DFT results

Q: What does EAM (force field) give for Mo$_6$TaTi [Amm2, no. 38]?
A: The cell volume (16 atoms) is 257.1 Å³ and the volume per atom is 16.07 Å³.

Task: estimate the PET-OMat-S (machine-learned potential) result for Hf [Im$\bar{3}$m, no. 229].
Answer: cell volume 44.44 Å³ and number of atoms in the cell 2

Q: What does PET-OMat-S (machine-learned potential) give for InGa2PBi2 [I-4m2]?
A: The cell volume is 371.3 Å³ and the number of atoms in the cell is 12.

Q: What does r2SCAN give for Ca2Ir2In [Immm]?
A: The cell volume (Z = 2) is 219.9 Å³.

Q: What does PET-OMAD-S (machine-learned potential) give for 2H-AuAlO2 [P63/mmc]?
A: The cell volume (Z = 2) is 88.46 Å³.

Task: estimate the LDA result for Heusler SnRu$_2$Zr.
Answer: cell volume (Z = 4) 259.1 Å³

Task: estimate the HSE06 result for BaCsI$_3$ [Cmcm, no. 63].
Answer: cell volume (Z = 4) 1077 Å³

Q: What does PBEsol give for Na$_3$P [Fm$\bar{3}$m, no. 225]?
A: The cell volume is 332.4 Å³ and the number of formula units Z is 4.